Computed values

With r2SCAN, we obtain for YIr2PdB (space group P4/mmm, tetragonal) an ε_2 at 3 eV excluding the intraband (Drude) term of 18 and an ε_2 at 5 eV excluding the intraband (Drude) term of 9.1. With r2SCAN, we obtain for Sc3ZrC2Sb2 (space group P3m1, trigonal) an ε_2 at 3 eV excluding the intraband (Drude) term of 10 and an ε_2 at 5 eV excluding the intraband (Drude) term of 8.9. Calculations on Ba2Au3P (space group Pmm2, orthorhombic) with r2SCAN yield an ε_2 at 3 eV excluding the intraband (Drude) term of 9.3 and an ε_2 at 5 eV excluding the intraband (Drude) term of 6.2. With r2SCAN, we obtain for Mg8In2Sn (space group C2/m) an ε_2 at 3 eV excluding the intraband (Drude) term of 6.2 and an ε_2 at 5 eV excluding the intraband (Drude) term of 1.2. Calculations on LaMgIrGe2 (space group I-4m2, tetragonal) with r2SCAN yield an ε_2 at 0.5 eV excluding the intraband (Drude) term of 41, an ε_2 at 0.75 eV excluding the intraband (Drude) term of 40, an ε_2 at 1 eV excluding the intraband (Drude) term of 29, an ε_2 at 1.25 eV excluding the intraband (Drude) term of 21, an ε_2 at 1.5 eV excluding the intraband (Drude) term of 18 and an ε_2 at 2 eV excluding the intraband (Drude) term of 17. Calculations on Th5AsS4 (space group Immm, orthorhombic) with r2SCAN yield an ε_2 at 3 eV excluding the intraband (Drude) term of 2.5 and an ε_2 at 5 eV excluding the intraband (Drude) term of 5.0. With r2SCAN, we obtain for pyrochlore Cu2Hg2SF6 an ε_2 at 3 eV excluding the intraband (Drude) term of 0.21 and an ε_2 at 5 eV excluding the intraband (Drude) term of 2.0. With r2SCAN, we obtain for Sc6SiTe3Se2 (space group C2/m, monoclinic) an ε_2 at 0.5 eV excluding the intraband (Drude) term of 17, an ε_2 at 0.75 eV excluding the intraband (Drude) term of 15, an ε_2 at 1 eV excluding the intraband (Drude) term of 6.5, an ε_2 at 1.25 eV excluding the intraband (Drude) term of 11, an ε_2 at 1.5 eV excluding the intraband (Drude) term of 10 and an ε_2 at 2 eV excluding the intraband (Drude) term of 7.4.